Calculated properties

lithium aluminum selenide (LiAlSe2) (#33)
functional: PET-OMAD-S+D3(BJ) (machine-learned potential)
volume of the unit cell: 351.5 Å³
number of formula units Z: 4

Ag5Al (C2/m)
functional: r²SCAN
volume of the unit cell: 202.7 Å³
number of atoms in the cell: 12

intermetallic AgPb3 (#221)
functional: PET-OMAD-S (machine-learned potential)
volume of the unit cell (Z = 1): 107.0 Å³
volume per atom: 26.76 Å³

Mn8Si (Fmm2)
functional: r²SCAN
volume of the unit cell: 485.6 Å³
number of atoms in the cell: 36

intermetallic Ca6NiAg2 (#14)
functional: r²SCAN
volume of the unit cell (Z = 2): 556.7 Å³

Cs3InH6 (R-3m)
functional: r²SCAN
volume of the unit cell (hexagonal axes, Z = 3): 686.7 Å³

NbCoNO (#129)
functional: DFT-LDA
volume of the unit cell (8 atoms): 72.11 Å³

yttrium titanium phosphide (YTiP) (#129)
functional: r2SCAN+rVV10
volume of the unit cell: 112.6 Å³
number of formula units Z: 2

intermetallic Ag4Al5 (#8)
functional: r²SCAN
volume of the unit cell (18 atoms): 295.7 Å³

NbSiC2 (#160)
functional: GGA-PBE
volume of the unit cell (hexagonal axes, 12 atoms): 150.7 Å³
volume per atom: 12.56 Å³

LiScS2 (R-3m)
functional: PET-OMat-S (machine-learned potential)
volume of the unit cell (hexagonal axes, Z = 3): 216.0 Å³

NbSi4C3Ge2 (P3m1)
functional: GFN1-xTB (tight binding)
volume of the unit cell: 145.2 Å³
number of formula units Z: 1